DFT results

| formula | space group | theory | result |
|---|---|---|---|
| BeCd4STe4 | Imm2, #44 | DFT-PBEsol | unit cell volume (Z = 2) 585.2 Å³ |
| ordered Hf0.5Zr0.5O2 | Pmn21, #31 | DFT-PBEsol | cell volume 117.7 Å³; number of atoms in the cell 12; volume per atom 9.810 Å³ |